Computed values

formula & space group & case & theory & remark & result \\
\hline
Sr$_2$CuO$_3$ & Immm & - & GW (G0W0@r²SCAN) & - & spectral weight of the quasiparticle peak at the VBM 0.68; quasiparticle weight at the conduction band minimum 0.64 \\
ScTiN & P-6m2 & - & DFT (r2SCAN) & - & enthalpy of formation -1.29 eV atom⁻¹ \\
Y$_2$ScAu$_2$ & P4/mbm & - & DFT (r2SCAN) & - & mean Bader charge on yttrium atoms 1.66 e; mean Bader charge on scandium atoms 0.98 e; mean Bader charge on gold atoms -2.15 e \\
Ca$_3$Pa$_2$PuP$_6$ & C2/m & - & hybrid DFT (HSE06) & - & calculated band gap E$_g$ 0.00 eV \\
HfAgAuZn & F-43m & - & DFT (r2SCAN) & - & per-atom electron population of the occupied Zn(3d) states 10; E$_F$-referenced center of mass of the occupied Zn 3d partial DOS -7.50 eV \\
TaRuAs & F-43m & - & DFT (r2SCAN) & signs depend on the cell's orientation & purely electronic Pockels coefficient r41 0.41 pm/V \\
ordered Ge$_{0.25}$Si$_{0.75}$ & P-3m1 & - & DFT (PBEsol) & - & lowest zone-centre optic mode frequency (negative when imaginary) 63.15 1/cm \\
Sr4Cu3Mn2O4Se4 & C222 & - & DFT (r2SCAN) & - & Sr 4d contribution to N(E$_F$) in states per eV per Sr atom 0.006; Cu 3d contribution to N(E$_F$) in states per eV per Cu atom 0.022; Mn 3d contribution to N(E$_F$) in states per eV per Mn atom 0.26; O 2p contribution to N(E$_F$) in states per eV per O atom 0.073; Se 4p contribution to N(E$_F$) in states per eV per Se atom 0.029 \\
Cu2CdSiSeS3 & Cm & - & DFT (r2SCAN) & - & mean atomic volume 19.9 Å³ per atom \\
KCu$_3$Se$_2$ & C2/m & - & DFT (r2SCAN) & - & single-crystal elastic constant C46 8.3 GPa \\
MoO3 & Pc & holes & HSE06 with spin–orbit coupling & - & thermoelectric power at 900 K and a carrier density of 1e+18 cm⁻³ 740 μV/K; thermoelectric power at 900 K and a carrier density of 1e+19 cm⁻³ 541 μV/K; thermoelectric power at 900 K and a carrier density of 1e+20 cm⁻³ 343 μV/K; thermoelectric power at 900 K and a carrier density of 1e+21 cm⁻³ 145 μV/K \\
NaS2 & I-42d & interstitial H & r²SCAN with HSE06 band edges & - & (0/+) donor level above the valence band 1.07 eV; (0/+) donor level below the conduction band 2.02 eV; (-/0) acceptor level above the valence band 1.34 eV; (-/0) acceptor level below the conduction band 1.75 eV \\